DFT results

r²SCAN predicts that ScMg2TiCu4 (P4/mmm) has a bare intraband plasma frequency ħω_p of 4.61 eV, a minimum unscreened plasma energy over polarizations of 4.52 eV, a lowest plasmon energy of 13.43 eV, a −ε′/ε″ (633 nm) of 0.20, an opaque-surface solar absorptance α_sol of 40 % and a visible light transmittance of a 10 nm film of 36 %.